First-principles data

| compound | space group | method | result |
|---|---|---|---|
| C₁₄H₁₈CoN₁₂O₈ | No. 2 | r²SCAN+rVV10 shifted to the HSE06 gap | long-wavelength refractive index 1.69; ion-clamped dielectric constant 2.85; refractive index n (λ = 589 nm) 1.73; birefringence in the long-wavelength limit 0.356; birefringence (λ = 589 nm) 0.394; Abbe no. 22 |
| Ni₁₂GaGe₃ | No. 123 | r²SCAN+SOC | spin contribution to the magnetization 0.11 T |
| Cr₅Te₂Se₆ | No. 12 | DFT (r2SCAN) | local magnetic moment on Te -0.24 Bohr magnetons |
| Al3O3N | R-3m | DFT (r2SCAN) | root-mean-square displacement of Al along one axis at 298 K 0.055 Å; root-mean-square displacement of O along one axis at 298 K 0.059 Å; root-mean-square displacement of N along one axis at 298 K 0.055 Å |